Calculated properties

According to r2SCAN meta-GGA, TiFeP(10-10) surface in P-62m (t_film = 10.2 Å) (remark: doubtful) has a net magnetic moment of 0.43 μB/atom.